{"compound": "TiAl(101) on ZrO2(210) (polar orthorhombic hafnia structure)", "method": "r²SCAN+rVV10 with HSE06 band edges", "φBn [eV]": 1.29}
{"compound": "Sm3NbO4S3", "space_group": "Pna21, No. 33", "method": "r²SCAN", "ΔHf [eV/atom]": -3.0}